Simulation summary

Pm2NdTl3Te6 (space group C2/m) by r2SCAN+rVV10 -> distance to the next valence band 0.90 eV
Er2NCl3 (space group C2/m) by r2SCAN+rVV10 -> distance to the next valence band 0.50 eV
Ag2BaGeSe3S (space group Cm) by r2SCAN+rVV10 -> distance to the next valence band 1.37 eV
Cs2GeI2Br2 (space group I4/mmm) by r2SCAN+rVV10 -> distance to the next valence band 1.15 eV
Nb3TiLaBa4O15 (space group P3m1) by DFT (r2SCAN) -> distance to the next valence band 0.00 eV
AsOBr (space group C2) by r2SCAN+rVV10 -> distance to the next valence band 0.35 eV
Tl3O2H (space group C2/m) by r2SCAN+rVV10 -> distance to the next valence band 0.38 eV
Cu2GeTeS2 (space group Imm2) by DFT (r2SCAN) -> distance to the next valence band 0.17 eV
PbZrF6 (lead hexafluorozirconate) (space group Cmme) by DFT (r2SCAN) -> distance to the next valence band 0.52 eV
Fr2NaScBr6 (space group Fm-3m) by r2SCAN+rVV10 -> distance to the next valence band 0.00 eV
C7H12Li2O11S (space group P-1) by r2SCAN+rVV10 -> distance to the next valence band 0.08 eV
RbGeBr2F (space group P21/m) by r2SCAN+rVV10 -> distance to the next valence band 0.00 eV
LiTlY2S4 (space group Cmcm) by DFT (r2SCAN) -> distance to the next valence band 0.04 eV
Ba2OSe (space group Pmn2_1) by r2SCAN+rVV10 -> distance to the next valence band 0.00 eV
Cu2RbFrTe2 (space group Cm) by r2SCAN+rVV10 -> distance to the next valence band 0.68 eV
BeGeSb2 (space group I-42d) by r2SCAN+rVV10 -> distance to the next valence band 0.00 eV